Computed values

HgCdTe$_2$ in P3m1 was studied in PET-OMat-S (machine-learned potential), where its unit cell volume (4 atoms) equals 146.8 Å³ and its volume per atom equals 36.69 Å³. Within PET-OMat-S (machine-learned potential), Na2Al2SiPb in P4mm is found to have a unit cell volume of 143.8 Å³ and a number of atoms in the cell of 6. Within PET-OMat-S (machine-learned potential), In2Ag3Bi2 in C2/m is found to have a unit cell volume of 347.3 Å³ and a number of formula units Z of 2. Within LDA, RuCoV$_2$ in Fm-3m is found to have a unit cell volume (Z = 4) of 193.6 Å³. ZrNbSrBaO$_6$ in Pmmm was studied in MACE-MPA-0 (machine-learned potential), where its unit cell volume (10 atoms) equals 145.1 Å³ and its volume per atom equals 14.51 Å³. C18H12AuS12 in P-1 was studied in HSE06+D3(BJ), where its unit cell volume equals 540.1 Å³, its number of atoms in the cell equals 43 and its volume per atom equals 12.56 Å³. Al$_2$NP in P3m1 was studied in rSCAN, where its unit cell volume (Z = 2) equals 119.7 Å³. PdCo$_4$ in Immm was studied in r²SCAN, where its unit cell volume (Z = 2) equals 117.8 Å³. BeP$_2$O$_4$F$_4$ in I2$_1$3 was studied in r²SCAN+rVV10, where its unit cell volume equals 2339 Å³ and its number of formula units Z equals 12. Al$_3$GaNb$_2$ in R-3m was studied in HSE06, where its unit cell volume (hexagonal axes) equals 279.6 Å³, its number of formula units Z equals 3 and its volume per atom equals 15.54 Å³. Within r²SCAN, Ag$_3$Ti in Pmmn is found to have a unit cell volume (Z = 2) of 135.0 Å³. Within PBEsol, La$_2$SeSCl$_2$ in Pmn2$_1$ is found to have a unit cell volume of 282.9 Å³ and a number of formula units Z of 2. Mg$_5$Se$_4$Te in I4/mmm was studied in PBEsol, where its unit cell volume equals 428.1 Å³ and its number of formula units Z equals 2. Within PBEsol, CrCdInF6 in P312 is found to have a unit cell volume of 151.0 Å³, a number of formula units Z of 1 and a volume per atom of 16.77 Å³. Within r²SCAN, bcc Hg is found to have a unit cell volume of 54.02 Å³ and a number of atoms in the cell of 2. Within PBEsol, InPdPtSc in F-43m is found to have a unit cell volume (Z = 4) of 273.5 Å³. Within PBEsol, Ag$_5$Mg in C2/m is found to have a unit cell volume of 202.2 Å³ and a number of atoms in the cell of 12. Within PBEsol, SrBaHf2O6 in P4/mmm is found to have a unit cell volume of 139.9 Å³, a number of formula units Z of 1 and a volume per atom of 13.99 Å³. Within r²SCAN+rVV10, PaTlLiCl$_6$ in P-31c is found to have a unit cell volume (18 atoms) of 539.8 Å³. Be$_3$P$_2$ in I-42d was studied in r²SCAN+rVV10, where its unit cell volume (Z = 4) equals 261.6 Å³. Within r²SCAN, Zn$_3$AgBa$_3$ in C2/m is found to have a unit cell volume (28 atoms) of 912.0 Å³. Within PBE, TiO2-II in Pbcn is found to have a unit cell volume (Z = 4) of 126.0 Å³. Co$_2$VTiSi$_2$ in Pmn2$_1$ was studied in PBE, where its unit cell volume equals 150.3 Å³, its number of atoms in the cell equals 12 and its volume per atom equals 12.52 Å³. Within TM, Re in Pm-3n is found to have a unit cell volume (8 atoms) of 118.2 Å³. Within r²SCAN, Sc$_2$SeS$_2$ in C2/m is found to have a unit cell volume (20 atoms) of 445.4 Å³ and a volume per atom of 22.27 Å³. Within HSE06, Ba$_5$N$_2$F$_4$ in P3m1 is found to have a unit cell volume (Z = 1) of 250.8 Å³. IrY$_6$O$_{12}$ in R-3 was studied in r²SCAN, where its unit cell volume (hexagonal axes, Z = 3) equals 768.4 Å³. Sr$_2$Mg$_2$SiGa in P2$_1$/m was studied in r²SCAN, where its unit cell volume (Z = 2) equals 321.3 Å³. La$_6$O$_{10}$ in C2/m was studied in r²SCAN, where its unit cell volume (32 atoms) equals 525.4 Å³. Within r²SCAN, TiZr$_3$Se$_8$ in Cm is found to have a unit cell volume (24 atoms) of 553.8 Å³ and a volume per atom of 23.08 Å³. Co$_4$Nb$_3$Ge$_4$ in Immm was studied in r²SCAN, where its unit cell volume (22 atoms) equals 302.9 Å³. Within r²SCAN, MoWNb$_2$C$_4$ in P3m1 is found to have a unit cell volume of 87.58 Å³ and a number of atoms in the cell of 8.